formula	space group	case	functional	result
FeTe6O13	P-1, triclinic	-	r2SCAN+U and HSE06	strongest infrared line 312 cm-1; strongest infrared line's intensity 1691 km/mol; total infrared intensity 19693 km/mol; highest polar longitudinal frequency 786 cm-1
cesium bromate (CsBrO3)	R3m, rhombohedral	-	r²SCAN	electron Frohlich coupling 4.78; electron polaron binding 129 meV; electron polaron mass 3.7 m_e; hole Frohlich coupling 7.36; mean longitudinal polar phonon 25 meV
IrSn2	Fm-3m	Pd substituting for Ir, 1 in 8	r²SCAN	density of states within about 0.4 eV of the Fermi level 0.380 states/eV per atom
Sc(BH4)3	Fm-3c, cubic	-	r²SCAN	electrons per atom (filled shells, Sc 3d) 1.5; band centre from the valence band top (filled shells, Sc 3d) -2.18 eV; electrons per atom (filled shells, B 2p) 2.7; band centre from the valence band top (filled shells, B 2p) -1.71 eV; electrons per atom (filled shells, H 1s) 0.9; band centre from the valence band top (filled shells, H 1s) -2.86 eV